Calculated properties

Formula, Symmetry, Functional, ΔH_f [eV atom⁻¹], experiment
GaMg, "C2/m, no. 12", r²SCAN, -0.1, GaMg (I41/a): formation enthalpy = -26 kJ/mol (referred to solid Mg and solid Ga)
Pt2IrRh5, "I4/mmm, no. 139", r²SCAN, 0.0, -
lithium orthotantalate, "I-42m, no. 121", PBEsol, -2.5, -
Ca3Cu3As4O16, "C2, no. 5", r²SCAN+U, -1.9, -